Simulation summary

Mg₄RuIrGe₂ (P6̄m2) by DFT (r2SCAN) -> a-axis resistivity at room temperature 22 μΩ·cm, ρc(300 K) 97 μΩ·cm
ScZn₂ (P6₃/mmc) by DFT (r2SCAN) -> a-axis resistivity at room temperature 42 μΩ·cm, ρc(300 K) 70 μΩ·cm